compound  symmetry  case  method  net magnetic moment [μB per atom]
tetragonal copper dialuminide (CuAl<sub>2</sub>)  P4/mmm, #123  -  r2SCAN+rVV10  0.00
trigonal yttrium(III) fluoride (YF<sub>3</sub>)  P-3c1, #165  -  r2SCAN0  0.00
hexagonal NbCrSi  P-62m, #189  -  PBEsol  0.00
naquite (iron monosilicide)  -  (001) face, thickness t = 6.6 Å  r2SCAN  0.90
monoclinic Eu<sub>2</sub>P<sub>3</sub>O<sub>10</sub>  Cm, #8  -  r2SCAN  0.87
TiNb2C2  C2/c  -  r2SCAN  0.00
tetragonal Ni<sub>3</sub>RhPt<sub>12</sub>  P4/mmm, #123  -  r2SCAN  0.46
trigonal CoPtCu<sub>4</sub>  P-3m1, #164  -  r2SCAN  0.30
trigonal CuWTe<sub>2</sub>Cl  P3m1, #156  -  HSE06+D3  0.00
triclinic GeNb<sub>2</sub>O<sub>7</sub>  P-1, #2  -  r2SCAN+rVV10  0.00
VFe3Co2  C2/m  -  r2SCAN  1.75
hexagonal MnTiTe<sub>2</sub>  P-6m2, #187  -  r2SCAN  0.00
tetragonal Zn<sub>7</sub>TlAlGe<sub>7</sub>As<sub>16</sub>  P-4, #81  -  HSE06  0.00
monoclinic RbFe<sub>2</sub>Br<sub>8</sub>  C2/m, #12  -  r2SCAN+U+rVV10  0.00
trigonal HfV<sub>2</sub>S<sub>3</sub>Se<sub>3</sub>  P3m1, #156  -  PBEsol+SOC  0.23
orthorhombic NaAlTiO<sub>4</sub>  Pmc2<sub>1</sub>, #26  -  r2SCANh  0.00